Calculations on MnCoNi2 in F-43m with optB88-vdW (remark: another spin order may be lower) yield a magnetic moment per formula unit of 6.02 μB.

With r²SCAN, we obtain for Li3PrSb2 in #164 (remark: 4f moments left out) a magnetic moment of 0.00 μB per formula unit.

With r²SCAN, we obtain for Th2Co2Tl in Cmmm a net magnetic moment of 0.00 μB/formula unit.

With GGA-PBEsol, we obtain for MnFe3PdNi5 in #25 (remark: another spin order may be lower) a net magnetic moment of 13.81 μB per formula unit.

Calculations on LaMnOTe2 in C2/m with HSE yield a net magnetic moment of 4.12 μB/formula unit.

With PBE+U, we obtain for Na3Ag3CoO4 in #186 a total magnetic moment per formula unit of 0.00 Bohr magnetons.

Calculations on Li2CrV3O8 in #12 with r²SCAN+U yield a total magnetic moment of 1.00 μB/formula unit.

Calculations on NaAuSb in #216 with r²SCAN yield a total spin moment per formula unit of 0.00 μB.

Calculations on CsK15Bi8Cl40 in #1 with HSEsol yield a magnetic moment of 0.00 μB per formula unit.

Calculations on Tl3UF8 in I4/mmm with r²SCAN+U yield a net magnetic moment of 1.00 μB per formula unit.

With r²SCAN, we obtain for TiNi5Te2 in #139 a total magnetic moment per formula unit of 0.00 Bohr magnetons.

Calculations on TiVF6 in #163 with GGA-PBE yield a net moment of 3.00 μB/formula unit.

Calculations on Cu2WTe4 in #114 with rev-vdW-DF2 yield a magnetic moment of 0.00 μB per formula unit.

Calculations on Cu2CoZr2F14 in C2/m with PBE+U (remark: another spin order may be lower) yield a magnetic moment of 3.00 μB per formula unit.

With r²SCAN+U+rVV10, we obtain for CaCoSi2O6 in C2/c a magnetic moment of 0.00 μB per formula unit.

Calculations on Cu8Hg4AuSi3Te8Se8 in #5 with r²SCAN+rVV10 yield a total spin moment of 0.00 μB per formula unit.